First-principles data

crystal	space group	method	remark	result
C8H20ClCrNO3	C2	r2SCAN+rVV10	-	unit cell volume (136 atoms) 1132 Å³; volume per atom 8.320 Å³
Nb3Rh2As2	P21/m	r2SCAN+rVV10	-	cell volume V (14 atoms) 220.4 Å³
Zr2Au4Zn3	C2/m	DFT-PBEsol	-	unit cell volume 308.0 Å³; number of formula units Z 2
MgTi4Pd4Al	P4/mmm	DFT-r2SCAN	-	conventional cell volume (Z = 1) 155.5 Å³; volume per atom 15.55 Å³
CaF2	Fm-3m	PET-MAD-S 1.6 (machine-learned potential)	-	cell volume V (12 atoms) 162.0 Å³; volume per atom 13.50 Å³
InGaSe2	P-3m1	DFT (LDA)	-	unit cell volume 208.2 Å³; number of formula units Z 2; volume per atom 26.02 Å³
K4I3Cl	Pm-3m	PET-MAD-S 1.6+D3(BJ) (machine-learned potential)	-	volume of the conventional unit cell 321.1 Å³; number of formula units Z 1
RbAlPH	P63mc	DFT (LDA)	-	conventional cell volume (8 atoms) 164.9 Å³
Ti4Co5Ni	P4/mmm	PET-OMat-S (machine-learned potential)	-	volume of the unit cell 126.9 Å³; number of atoms in the cell 10; volume per atom 12.69 Å³
ScHf2Co4Si4	Immm	DFT-r2SCAN	-	unit cell volume (22 atoms) 304.0 Å³; volume per atom 13.82 Å³
NaInW2O8	P2	DFT (LDA)	-	volume of the conventional unit cell (Z = 1) 141.7 Å³
CaPd4Ga6	P-6m2	DFT-r2SCAN	-	conventional cell volume (11 atoms) 187.0 Å³
Ba3SrSn2O6	P-3m1	DFT-r2SCAN	-	volume of the unit cell 240.6 Å³; number of formula units Z 1
CdWS4	I41/a	DFT (LDA)	doubtful: it relaxed to a cell whose proportions differ from the given one's by over 8%	unit cell volume (Z = 4) 567.6 Å³; volume per atom 23.65 Å³
Sr2Ag2NiO2Se2	I4/mmm	DFT-r2SCAN	-	cell volume V (Z = 2) 325.8 Å³
Sc2HfCuAu2Zn3	Amm2	DFT-r2SCAN	-	unit cell volume (18 atoms) 311.0 Å³